| Formula | Space group | Functional | Result |
|---|---|---|---|
| Ti2CrFeO6 (titanium chromium iron oxide) | P1 | r2SCAN | magnetic moment 0.00 μB/formula unit |
| Fe6AlSi (iron aluminum silicide) | P4/mmm | WC | net moment per formula unit 13.21 μB |